Computed values

orthorhombic Al5Y3 (Cmcm) | r2SCAN | energy above hull 56 meV/atom | cohesive energy 4.29 eV/atom | states at Fermi level 0.53 per eV per atom | unenhanced Sommerfeld coefficient 10.08 mJ/(mol K²) | density 3.78 g/cm³
orthorhombic CuNiRhZr (Pmmm) | PBEsol+DMFT | electronic heat capacity coefficient γ 2.976 mJ/(mol K²)
trigonal Ni3Pd3Co4 (P3m1), +1% uniaxial strain parallel to [11-20] | PBEsol+DMFT | electronic heat capacity coefficient γ 227.6 mJ/(mol K²)
rhombohedral NiPt3Se8 (R-3m) | PBEsol+DMFT | electronic heat capacity coefficient γ 7.22 mJ/(mol K²)
monoclinic YSbS3 (P21/m) | r²SCAN+rVV10 | isochoric heat capacity (50 K) 32.0 J/(mol K) | isochoric heat capacity (100 K) 72.5 J/(mol K) | isochoric heat capacity (200 K) 106.0 J/(mol K) | isochoric heat capacity (298 K) 115.5 J/(mol K) | isochoric heat capacity (600 K) 122.5 J/(mol K) | isochoric heat capacity (1000 K) 124.0 J/(mol K)
Rb2PtSe2 (Immm) | r²SCAN+rVV10 | isochoric heat capacity (50 K) 62.5 J/(mol K) | isochoric heat capacity (100 K) 98.0 J/(mol K) | isochoric heat capacity (200 K) 116.5 J/(mol K) | isochoric heat capacity (298 K) 121.0 J/(mol K) | isochoric heat capacity (600 K) 123.5 J/(mol K) | isochoric heat capacity (1000 K) 124.5 J/(mol K)
tetragonal Sn5AsTe4 (I4) | r²SCAN+rVV10 | energy above hull 26 meV/atom | cohesive energy 3.26 eV/atom | states at Fermi level 0.35 per eV per atom | unenhanced Sommerfeld coefficient 8.3 mJ/(mol K²) | density 6.54 g/cm³ | formation energy with spin-orbit coupling -0.210 eV/atom
monoclinic RhLa2Si (P21/m) | r2SCAN | energy above hull 35 meV/atom | cohesive energy 5.31 eV/atom | states at Fermi level 0.77 per eV per atom | unenhanced Sommerfeld coefficient 7.28 mJ/(mol K²) | density 6.74 g/cm³